First-principles data

Calculations on NbTaAg2O6 in R3 with r²SCAN yield a unit cell volume (hexagonal axes) of 406.3 Å³ and a number of atoms in the cell of 30.